Calculations on NbSnSe4 (C2/m, monoclinic) with r2SCAN+D3(BJ) yield a ρ_calc of 5.903 g/cc, a mean nearest-neighbor separation of 2.623 Å, a unit-cell parameter a of 13.76 Å, a length of lattice vector b of 3.664 Å, a lattice constant c of 6.726 Å and a β (conventional cell) of 119.0 deg.

Calculations on Li2O2 (P-62m) with r²SCAN yield a B/G of 1.73, a longitudinal speed of sound of 7.84 km s⁻¹, a transverse acoustic velocity of 4.48 km s⁻¹, a mean acoustic wave velocity of 4.97 km s⁻¹, a T_Debye of 739 K and a κph,min of 2.3 W/(m·K).

With r2SCAN+rVV10, we obtain for NH4NaPO3F·H2O (Pc, monoclinic) a number of electrons in occupied 3p states per P atom of 1.1, a band center ε_3p − E_VBM of occupied P states of -4.41 eV, a number of electrons in occupied 2p states per O atom of 5.1, a band center ε_2p − E_VBM of occupied O states of -2.19 eV, a number of electrons in occupied 2p states per N atom of 4.2 and a band center ε_2p − E_VBM of occupied N states of -6.62 eV.

With r²SCAN, we obtain for AgCuPO4 (I-4, tetragonal) a shear modulus G of 29.8 GPa, a Young's modulus (Y) of 78.9 GPa, a Poisson's ratio of 0.32, a ρ_calc of 4.94 g/cc, a bulk modulus (K) of 52.2 GPa and a universal anisotropy index A^U of 2.3.

Calculations on FeRh6Ga (C2/m, monoclinic) with r²SCAN yield a density of states at the Fermi level of 0.73 per eV per atom.

Calculations on TlRuTeO6 (P312, trigonal) with r²SCAN yield an energy above the convex hull of 24 meV atom⁻¹, a cohesion energy of 4.11 eV per atom, a ρ_calc of 6.07 g/cc and an E_form (SOC) of -1.000 eV per atom.

Calculations on β-Ga2O3(010) with a zirconium nitride overlayer with r2SCAN with HSE06 band edges (remark: this method failed its lab check) yield a Schottky barrier to the conduction band of 0.05 eV and a Schottky barrier to the valence band of 4.13 eV.

With r²SCAN, we obtain for Y2W4Al3C3 (C2/c) a ρλ along the worst axis of 31.8 ×10⁻¹⁶ Ω m².

With r2SCAN+rVV10, we obtain for tetragonal scandium vanadate (101) grown on cubic aluminum arsenide (110) a work of separation of 0.741 J/m², a shortest interatomic distance across the interface of 1.85 Å and an interface dipole Δ of -1.26 eV.

With r²SCAN, we obtain for Cd3Zn2Se2Te3 (R3m, rhombohedral) ((0001)-plane biaxial strain: +1.5%) a cell volume per atom of 31 A^3/atom.

Calculations on Hf2TaSe4Te2 (P3m1, trigonal) (+1% uniaxial deformation along [1-100]) with r2SCAN+D3(BJ) yield a lowest zone-center optical phonon frequency (negative if imaginary) of 17.58 cm^-1.

Calculations on CaLaAgFeO6 (Pc, monoclinic) with r2SCAN+U yield a mean Ag Bader volume of 13.4 Å3, a mean Ca Bader volume of 11.5 Å3, a mean La Bader volume of 17.5 Å3, a mean Fe Bader volume of 7.4 Å3 and a mean O Bader volume of 13.0 Å3.

Calculations on ordered Mg0.5Zn0.5Ag3 (P4/mmm, tetragonal) with r²SCAN yield a shear modulus G of 28.9 GPa, a Young's modulus (Y) of 78.9 GPa, a Poisson's ratio of 0.36, a ρ_calc of 9.02 g/cc, a bulk modulus (K) of 96.0 GPa and a universal anisotropy index A^U of 2.2.

Calculations on Ta4Be2C5 (P-3m1, trigonal) with r²SCAN yield a square root of the Fermi-surface average of v_F² of 6.04 10⁵ m/s, an unscreened plasma frequency along a of 5.59 eV, an ωp,b of 5.59 eV and a c-axis plasma energy ħω_p of 1.80 eV.

With r2SCAN+rVV10, we obtain for Gd5CuBi3 (P63/mcm, hexagonal) a magnetic moment of 4.4 μ_B/atom.

With r²SCAN, we obtain for Ti3AlN (Cmcm, orthorhombic) an E_f of -1.1 eV per atom.